{"compound": "Ba2CaAl2As4", "space_group": "C2/m", "method": "r²SCAN+rVV10", "lattice vibrational entropy at 50 K [J/(mol K)]": 40.5, "lattice vibrational entropy at 100 K [J/(mol K)]": 117.9, "lattice vibrational entropy at 200 K [J/(mol K)]": 238.5, "lattice vibrational entropy at 298 K [J/(mol K)]": 320.4, "lattice vibrational entropy at 600 K [J/(mol K)]": 472.5, "lattice vibrational entropy at 1000 K [J/(mol K)]": 585.9}
{"compound": "olivine-type NaLuSiO₄", "method": "DFT-r2SCAN", "lattice vibrational entropy at 50 K [J/(mol K)]": 7.7, "lattice vibrational entropy at 100 K [J/(mol K)]": 31.5, "lattice vibrational entropy at 200 K [J/(mol K)]": 84.7, "lattice vibrational entropy at 298 K [J/(mol K)]": 129.5, "lattice vibrational entropy at 600 K [J/(mol K)]": 229.6, "lattice vibrational entropy at 1000 K [J/(mol K)]": 312.9}
{"compound": "MgCdTe2", "space_group": "Amm2", "method": "r²SCAN+rVV10", "lattice vibrational entropy at 50 K [J/(mol K)]": 36.0, "lattice vibrational entropy at 100 K [J/(mol K)]": 78.0, "lattice vibrational entropy at 200 K [J/(mol K)]": 136.0, "lattice vibrational entropy at 298 K [J/(mol K)]": 173.2, "lattice vibrational entropy at 600 K [J/(mol K)]": 241.6, "lattice vibrational entropy at 1000 K [J/(mol K)]": 292.0}
{"compound": "beta-MnS", "method": "DFT-r2SCAN", "lattice vibrational entropy at 50 K [J/(mol K)]": 7.4, "lattice vibrational entropy at 100 K [J/(mol K)]": 20.8, "lattice vibrational entropy at 200 K [J/(mol K)]": 44.4, "lattice vibrational entropy at 298 K [J/(mol K)]": 61.6, "lattice vibrational entropy at 600 K [J/(mol K)]": 94.8, "lattice vibrational entropy at 1000 K [J/(mol K)]": 119.8, "expt.": "MnS (α, Fm-3m): standard entropy = 78.2 J/(mol K) (298.15 K)"}
{"compound": "rhombohedral CdIn₄Sb₄Se", "space_group": "R3m, no. 160", "method": "r²SCAN+rVV10", "lattice vibrational entropy at 50 K [J/(mol K)]": 92, "lattice vibrational entropy at 100 K [J/(mol K)]": 199, "lattice vibrational entropy at 200 K [J/(mol K)]": 348, "lattice vibrational entropy at 298 K [J/(mol K)]": 443, "lattice vibrational entropy at 600 K [J/(mol K)]": 615, "lattice vibrational entropy at 1000 K [J/(mol K)]": 741}
{"compound": "triclinic C₂H₅CdN₃O₅S", "space_group": "P1̄, no. 2", "method": "r²SCAN+rVV10", "lattice vibrational entropy at 50 K [J/(mol K)]": 31, "lattice vibrational entropy at 100 K [J/(mol K)]": 83, "lattice vibrational entropy at 200 K [J/(mol K)]": 173, "lattice vibrational entropy at 298 K [J/(mol K)]": 245, "lattice vibrational entropy at 600 K [J/(mol K)]": 422, "lattice vibrational entropy at 1000 K [J/(mol K)]": 588}
{"compound": "triclinic KGdMo₂O₈", "method": "DFT-r2SCAN", "lattice vibrational entropy at 50 K [J/(mol K)]": 25, "lattice vibrational entropy at 100 K [J/(mol K)]": 83, "lattice vibrational entropy at 200 K [J/(mol K)]": 190, "lattice vibrational entropy at 298 K [J/(mol K)]": 272, "lattice vibrational entropy at 600 K [J/(mol K)]": 450, "lattice vibrational entropy at 1000 K [J/(mol K)]": 594}
{"compound": "rhombohedral hafnium sulfide (HfS₂)", "space_group": "R3̄m, no. 166", "method": "r²SCAN+rVV10", "lattice vibrational entropy at 50 K [J/(mol K)]": 11.1, "lattice vibrational entropy at 100 K [J/(mol K)]": 29.1, "lattice vibrational entropy at 200 K [J/(mol K)]": 63.6, "lattice vibrational entropy at 298 K [J/(mol K)]": 89.1, "lattice vibrational entropy at 600 K [J/(mol K)]": 138.6, "lattice vibrational entropy at 1000 K [J/(mol K)]": 176.1}